Computed values

La4O4SeS2 in No. 38
functional: DFT (r2SCAN)
nearest-neighbour spacing d(S–S): 2.16 Å
minimum lanthanum–oxygen bond distance d_min: 2.34 Å
minimum lanthanum–selenium bond distance d_min: 3.19 Å

intermetallic YGa3 in No. 221, -3% biaxial strain parallel to (001)
functional: LAK
density of states within about 0.2 eV of the Fermi energy: 0.394 states/eV per atom